First-principles data

Within DFT (r2SCAN), tetragonal V₂HfH₄ in I4₁/a is found to have a volume of the conventional unit cell (28 atoms) of 226.3 Å³.

Within DFT (LDA), rhombohedral Sn₂AsTe in R-3m is found to have a volume of the conventional unit cell (hexagonal axes, Z = 3) of 314.9 Å³.

Within PET-OMat-S (machine-learned potential), monoclinic GaInPd₄Sr₂ in C2/c is found to have a volume of the conventional unit cell of 755.5 Å³ and a number of atoms in the cell of 32.

Within hybrid DFT (HSE06), Mg4NbSO4 in I4/m is found to have a volume of the conventional unit cell (Z = 2) of 225.3 Å³.

Within r2SCAN+U, monoclinic VLiO₂F₂ in P2₁ is found to have a volume of the conventional unit cell (12 atoms) of 135.4 Å³.

olivine-type Mg2SiS4 in Pnma was studied in DFT (r2SCAN), where its volume of the conventional unit cell equals 560.6 Å³, its number of formula units Z equals 4 and its volume per atom equals 20.02 Å³.

Within PET-OMat-S (machine-learned potential), orthorhombic Pd₇Pt₃ in Amm2 is found to have a volume of the conventional unit cell (Z = 2) of 306.9 Å³ and a volume per atom of 15.34 Å³.

Within DFT (r2SCAN), tetragonal PdIrFe₂ in P4/mmm is found to have a volume of the conventional unit cell of 54.24 Å³, a number of formula units Z of 1 and a volume per atom of 13.56 Å³.

tetragonal InPd₄Mn₃ in I4/mmm was studied in MACE-MPA-0 (machine-learned potential) (remark: not the ground state), where its volume of the conventional unit cell equals 253.0 Å³, its number of atoms in the cell equals 16 and its volume per atom equals 15.81 Å³.

rhombohedral Zn₂Mg₃O₅ in R-3m was studied in vdW-DF2, where its volume of the conventional unit cell (hexagonal axes) equals 309.0 Å³ and its number of formula units Z equals 3.

Within PBE+U, tetragonal Ni₂OF₂ in P4₂/nmc is found to have a volume of the conventional unit cell (20 atoms) of 349.0 Å³.

NbTi2Si6 in C222 was studied in DFT (PBE), where its volume of the conventional unit cell (Z = 2) equals 258.6 Å³ and its volume per atom equals 14.37 Å³.